Simulation summary

crystal, space group, system, theory, remark, result
Dy3CrS6, Pnnm, -, PBEsol+DMFT at 600 K with a fixed double counting, 4f levels left out, magnetic-ion contribution to the states at the poorer edge of the DMFT gap (0 if there is no gap or a wide band sets it) 21 %
C15 TiCo2, Fd-3m, "double counting: fixed, kelvin: 600", r²SCAN+DMFT at 600 K with a fixed double counting, -, magnetic-ion contribution to the states at the poorer edge of the DMFT gap (0 if there is no gap or a wide band sets it) 0.00 %
TiTaN, P3m1, -, r²SCAN+DMFT at 600 K, -, magnetic-ion contribution to the states at the poorer edge of the DMFT gap (0 if there is no gap or a wide band sets it) 0.00 %
Nb3AlC, Cmcm, -, PBEsol+DMFT at 600 K with a fixed double counting, -, magnetic-ion contribution to the states at the poorer edge of the DMFT gap (0 if there is no gap or a wide band sets it) 0.00 %
ScTiMn2Ge2, P-62m, "double counting: fixed, bands: r2scan, kelvin: 600", r²SCAN+DMFT at 600 K with a fixed double counting, -, magnetic-ion contribution to the states at the poorer edge of the DMFT gap (0 if there is no gap or a wide band sets it) 0.00 %
MgCoO2, P2_1/m, "u: 10.7, double counting: following, bands: pbesol, kelvin: 600", PBEsol+DMFT at 600 K with U = 10.7 eV, -, magnetic-ion contribution to the states at the poorer edge of the DMFT gap (0 if there is no gap or a wide band sets it) 0.00 %
WC-type MoN, -, -, r²SCAN+DMFT at 600 K, -, magnetic-ion contribution to the states at the poorer edge of the DMFT gap (0 if there is no gap or a wide band sets it) 0.00 %
FePd6Au, P4/mmm, -, PBEsol+DMFT at 600 K with a fixed double counting, -, magnetic-ion contribution to the states at the poorer edge of the DMFT gap (0 if there is no gap or a wide band sets it) 0.00 %
Cr2Th3N6, I4/mmm, -, r²SCAN+DMFT at 600 K, -, magnetic-ion contribution to the states at the poorer edge of the DMFT gap (0 if there is no gap or a wide band sets it) 0.00 %
CaNi2H2, I4/mmm, "u: 5.0, double counting: fixed, bands: pbesol, kelvin: 600", PBEsol+DMFT at 600 K with U = 5 eV and a fixed double counting, -, magnetic-ion contribution to the states at the poorer edge of the DMFT gap (0 if there is no gap or a wide band sets it) 0.00 %
NbFe4Al8, I4/mmm, "double counting: fixed, bands: pbesol, kelvin: 600", PBEsol+DMFT at 600 K with a fixed double counting, -, magnetic-ion contribution to the states at the poorer edge of the DMFT gap (0 if there is no gap or a wide band sets it) 0.00 %
V7CrGa4N4, C2/m, -, PBEsol+DMFT at 600 K, -, magnetic-ion contribution to the states at the poorer edge of the DMFT gap (0 if there is no gap or a wide band sets it) 0.00 %
Ti3GeN, Cmcm, -, PBEsol+DMFT at 600 K, -, magnetic-ion contribution to the states at the poorer edge of the DMFT gap (0 if there is no gap or a wide band sets it) 0.00 %
Ni2O(PO4), I41/amd, -, PBEsol+DMFT at 600 K, -, magnetic-ion contribution to the states at the poorer edge of the DMFT gap (0 if there is no gap or a wide band sets it) 0.00 %
Fe7Pd4Ga, P-3m1, "double counting: fixed, bands: pbesol, kelvin: 600", PBEsol+DMFT at 600 K with a fixed double counting, -, magnetic-ion contribution to the states at the poorer edge of the DMFT gap (0 if there is no gap or a wide band sets it) 0.00 %; DMFT average long-lived local moment per Fe atom 2.46 μB
Co3In2O8, C2/m, -, r²SCAN+DMFT at 600 K with a fixed double counting, -, magnetic-ion contribution to the states at the poorer edge of the DMFT gap (0 if there is no gap or a wide band sets it) 0.00 %
Hf2Mn4CuGa2C3, Cmcm, "double counting: fixed, bands: r2scan, kelvin: 600", r²SCAN+DMFT at 600 K with a fixed double counting, -, magnetic-ion contribution to the states at the poorer edge of the DMFT gap (0 if there is no gap or a wide band sets it) 0.00 %
Mn3Pd, P4/mmm, -, PBEsol+DMFT at 600 K with a fixed double counting, -, magnetic-ion contribution to the states at the poorer edge of the DMFT gap (0 if there is no gap or a wide band sets it) 0.00 %; DMFT average long-lived local moment per Mn atom 3.60 μB
NbMoO4, Cmmm, "double counting: fixed, bands: pbesol, kelvin: 600", PBEsol+DMFT at 600 K with a fixed double counting, -, magnetic-ion contribution to the states at the poorer edge of the DMFT gap (0 if there is no gap or a wide band sets it) 0.00 %
MnIr3, P63/mmc, -, r²SCAN+DMFT at 600 K with a fixed double counting, -, magnetic-ion contribution to the states at the poorer edge of the DMFT gap (0 if there is no gap or a wide band sets it) 0.00 %
MnFeB2, Amm2, "double counting: fixed, bands: pbesol, kelvin: 300", PBEsol+DMFT at 300 K with a fixed double counting, -, magnetic-ion contribution to the states at the poorer edge of the DMFT gap (0 if there is no gap or a wide band sets it) 0.00 %
Fe9Al13Ge2, C2/m, "u: 7.2, double counting: fixed, bands: pbesol, kelvin: 600", PBEsol+DMFT at 600 K with U = 7.2 eV and a fixed double counting, -, magnetic-ion contribution to the states at the poorer edge of the DMFT gap (0 if there is no gap or a wide band sets it) 0.00 %
YCo3B2, P6/mmm, "double counting: fixed, kelvin: 600", r²SCAN+DMFT at 600 K with a fixed double counting, -, magnetic-ion contribution to the states at the poorer edge of the DMFT gap (0 if there is no gap or a wide band sets it) 0.00 %
MnBe2, P63/mmc, "double counting: fixed, bands: pbesol, kelvin: 600", PBEsol+DMFT at 600 K with a fixed double counting, -, magnetic-ion contribution to the states at the poorer edge of the DMFT gap (0 if there is no gap or a wide band sets it) 0.00 %; DMFT average long-lived local moment per Mn atom 1.38 μB
TaFe3Ru4, P-6m2, "double counting: fixed, bands: r2scan, kelvin: 600", r²SCAN+DMFT at 600 K with a fixed double counting, -, magnetic-ion contribution to the states at the poorer edge of the DMFT gap (0 if there is no gap or a wide band sets it) 0.00 %
Fe2ReAl, P4/mmm, -, PBEsol+DMFT at 600 K with a fixed double counting, -, magnetic-ion contribution to the states at the poorer edge of the DMFT gap (0 if there is no gap or a wide band sets it) 0.00 %
FeRh3Bi12, R-3, "double counting: fixed, bands: r2scan, kelvin: 600", r²SCAN+DMFT at 600 K with a fixed double counting, -, magnetic-ion contribution to the states at the poorer edge of the DMFT gap (0 if there is no gap or a wide band sets it) 0.00 %
Nb2NiPd9, I4/mmm, "u: 6.7, double counting: fixed, bands: r2scan, kelvin: 600", r²SCAN+DMFT at 600 K with U = 6.7 eV and a fixed double counting, -, magnetic-ion contribution to the states at the poorer edge of the DMFT gap (0 if there is no gap or a wide band sets it) 0.00 %
TiMnRuAl, F-43m, "double counting: fixed, bands: r2scan, kelvin: 600", r²SCAN+DMFT at 600 K with a fixed double counting, -, magnetic-ion contribution to the states at the poorer edge of the DMFT gap (0 if there is no gap or a wide band sets it) 0.00 %
Co3Cu5, P4/nmm, -, PBEsol+DMFT at 600 K with a fixed double counting, -, magnetic-ion contribution to the states at the poorer edge of the DMFT gap (0 if there is no gap or a wide band sets it) 0.00 %